Compound, Space group, Functional, Vibrational free energy F_vib at T = 50 K [meV/atom], Vibrational free energy F_vib at T = 100 K [meV/atom], Vibrational free energy F_vib at T = 200 K [meV/atom], Vibrational free energy F_vib at T = 298 K [meV/atom], Vibrational free energy F_vib at T = 600 K [meV/atom], Vibrational free energy F_vib at T = 1000 K [meV/atom]
calcium stannate, Cmcm, r2SCAN, 64, 63, 55, 40, -44, -211
LiTaO₂, P6₃/mmc, r2SCAN, 70, 69, 63, 50, -24, -179